formula, symmetry, method, C11 [GPa], C12 [GPa], C13 [GPa], C33 [GPa], C44 [GPa], C66 [GPa]
Zr2Rh2Sn, P4/mbm, r2SCAN meta-GGA, 214, 126, 131, 217, 62.1, 51.8